First-principles data

[r²SCAN+rVV10 shifted to the HSE06 gap] C9H10N4O2S (space group P-1): n(0) = 2.07, optical permittivity ε_opt = 4.28, 589 nm refractive index = 2.65, birefringence Δn at long wavelengths = 0.985, birefringence (λ = 589 nm) = 2.045, energy at which direct absorption first reaches 1 per micrometre = 2.13 eV